Simulation summary

Within r2SCAN+rVV10, BaAu2GeSe3S in P1 is found to have a field gradient Vzz (Ba) of -6.55 ×10²¹ V/m², a field gradient's asymmetry (Ba) of 0.72, a quadrupole coupling size (Ba) of 37.4 MHz, a highest NQR line (Ba) of 20.3 MHz and a field gradient Vzz (Ge) of -0.95 ×10²¹ V/m².
Within WC, Sn2Pb5Si in P3m1 (remark: doubtful: it includes the strain energy of another functional's geometry) is found to have a formation energy of 0.31 eV per atom.
InTi2F8 in Immm was studied in r2SCAN+U, where its electrons per atom (filled shells, F 2p) equals 5.5 and its band centre from the Fermi level (filled shells, F 2p) equals -6.25 eV.
Within DFT-HSE06, In2Ga5Sb7 in R3m is found to have a volume of 30.7 Å³ per atom.
The (101) surface of Zr2Si in I4/mcm (ending in Zr over Si) was studied in DFT-r2SCAN, where its surface energy equals 2.10 J/m².
Within DFT-r2SCAN, Ti3Pd3GeSi2 in P-62m is found to have an interband ε2 (0.5 eV) of 43, an interband ε2 (0.75 eV) of 42, an interband ε2 (1 eV) of 34, an interband ε2 (1.25 eV) of 29, an interband ε2 (1.5 eV) of 32 and an interband ε2 (2 eV) of 20.
Y3Zn3Si2 in Cmcm was studied in DFT-r2SCAN, where its absorption of a small sphere in water (400 to 700 nm) equals 19 μm²/μm³ and its absorption of a small sphere in water (700 to 1350 nm) equals 6.3 μm²/μm³.
ZnAl2GeN4 in I-42m was studied in DFT-r2SCAN, where its bulk modulus equals 200 GPa.
Within DFT-r2SCAN, Ba3InRhO6 in R-3c is found to have an electron mass (in the ab plane) of 0.61 m_e and an electron mass (along c) of 0.37 m_e.
Within r2SCAN+rVV10, Zn2GaO2(AsO4) in P21/m is found to have a density of 5.79 g/cm³ and a cohesive energy of 4.37 eV/atom.
The (100) surface of RbLiCl2 in P4/nmm (11.8 Å film) was studied in HSE12s, where its surface electron affinity equals 1.28 eV.
CuGaSeS in Cc was studied in DFT-r2SCAN, where its magnetic moment equals 0.00 μB per atom.
low-temperature monoclinic barium bismuthate in P21/c was studied in r2SCAN + spin-orbit coupling (remark: The undoped crystal's own electrons and holes change the coefficient by 10 μV/K or more up to 10¹⁸ per cm³ at 300 K, up to 10²⁰ at 600 K and up to 10²⁰ at 900 K, and the second set's often at heavier doping and lower temperature too. Those values, of which some even have their sign reversed, hang on the gap, and on giving electrons and holes the same relaxation time. r2SCAN usually makes a gap too narrow. HSE06 gives these bands a gap of 0.60 eV), where its undoped Seebeck coefficient with scattering by density of states (300 K) equals -366 μV/K, its undoped Seebeck coefficient with scattering by density of states (600 K) equals -203 μV/K and its undoped Seebeck coefficient with scattering by density of states (900 K) equals -151 μV/K.
YbCl2 (ytterbium(II) chloride) in Pbca was studied in DFT-r2SCAN, where its electron effective mass equals 0.37 electron masses.
Within DFT-r2SCAN, Sr3Ru4Ge4 in I-43m is found to have an absorption of a small sphere in water (400 to 700 nm) of 18 μm²/μm³ and an absorption of a small sphere in water (700 to 1350 nm) of 7.9 μm²/μm³.
a Rh (111) [Fm-3m]/PtTe (0001) [R-3m] junction was studied in r2SCAN+rVV10, where its work of separation equals 2.17 J/m², its shortest distance across equals 2.51 Å and its contact potential equals 0.48 eV.
ZnCo(HPO3)2·5H2O in P-1 was studied in r2SCAN+U, where its electrons per atom (filled shells, Zn 3d) equals 9.9, its band centre from the valence band top (filled shells, Zn 3d) equals -4.93 eV, its electrons per atom (filled shells, Co 3d) equals 7.2, its band centre from the valence band top (filled shells, Co 3d) equals -2.01 eV, its electrons per atom (filled shells, H 1s) equals 0.5 and its band centre from the valence band top (filled shells, H 1s) equals -6.71 eV.
Ag2Zn2Ga5 in P-1 was studied in DFT-r2SCAN, where its electrons per atom (filled shells, Ag 4d) equals 9.7, its band centre from the Fermi level (filled shells, Ag 4d) equals -5.67 eV, its electrons per atom (filled shells, Zn 3d) equals 10, its band centre from the Fermi level (filled shells, Zn 3d) equals -7.81 eV, its electrons per atom (filled shells, Ga 4s) equals 1.3 and its band centre from the Fermi level (filled shells, Ga 4s) equals -6.31 eV.
C6H16Cl6N4O4Re in P-1 was studied in r2SCAN+rVV10, where its electron mass (at 11° from b) equals 5.5 m_e and its electron mass (at 21° from a) equals 9.2 m_e.
LaGdO3 in P2/c was studied in DFT-PBEsol, where its volume equals 14.9 Å³ per atom.
Within DFT-r2SCAN, Tl4Al3Si3O12F(110) in P-43n is found to have a surface energy of 0.76 J/m².
AgPS in Pnma (under 1 GPa) was studied in DFT-HSE06, where its computed band gap equals 0.90 eV.
Within r2SCAN+rVV10, CsSmZnTe3 in Cmcm is found to have an electron mass (along a) of 0.23 m_e, an electron mass (along c) of 1.2 m_e and an electron mass (along b) of 3.4 m_e.
Within DFT-HSE06, BaMgPd2Cd2 in P-3m1 (remark: without LO-TO splitting) is found to have a highest zone-center phonon of 191 cm⁻¹.
Cs2NbF4 in I4/mmm was studied in PET-OMat-S (machine-learned potential), where its shear modulus (Hill average) equals 11.59 GPa, its Young's modulus (Hill average) equals 30.96 GPa, its highest zone-centre vibration of the computed cell equals 473.1 cm⁻¹ and its Poisson's ratio (Hill average) equals 0.336.
orthorhombic rhenium hexafluoride was studied in DFT-HSE06, where its computed band gap equals 1.80 eV.
The (-112) surface of BaC2O4 in P-1 (ending in 2 O (out of BaO2) over Ba (out of BaO2) and O, from the bulk band edges) was studied in DFT-HSE06, where its surface electron affinity equals 2.86 eV.
TaVGe in Pnma was studied in DFT-r2SCAN, where its quadrupole coupling size (V) equals 4.08 MHz, its highest NQR line (V) equals 0.855 MHz, its field gradient Vzz (Ge) equals -3.10 ×10²¹ V/m², its field gradient's asymmetry (Ge) equals 0.30, its quadrupole coupling size (Ge) equals 14.7 MHz and its highest NQR line (Ge) equals 2.43 MHz.
Within DFT-PBEsol, the (010) surface of Bi3InSe6 in P21/m (4.1 Å film) is found to have a mean distance to the nearest neighbour of 2.677 Å, a distance between the film's outermost nuclei of 3.659 Å and a shortest distance between two atoms of 2.633 Å.
Within DFT-r2SCAN, ScZrFeNi in P4mm is found to have a unscreened plasma energy of free electrons of 4.78 eV, a least unscreened plasma energy over polarisations of 4.43 eV, a lowest plasmon of 13.82 eV, a plasmonic quality −ε1/ε2 at 633 nm of 0.01, a sunlight absorbed by an opaque piece of 43 % and a daylight through a 10 nm film of 28 %.
A Hg-on-Cd antisite defect in HgCd2Te2Se in Cmc21 (at the allowed chemical potentials that minimize its formation energy) was studied in r2SCAN+rVV10 with HSE06 band edges, where its formation energy with Fermi level at valence band top (charge 0) equals 0.08 eV.
Within BEEF-vdW, Hf3STe3Se2 in P1 is found to have a volume of 30.0 Å³ per atom.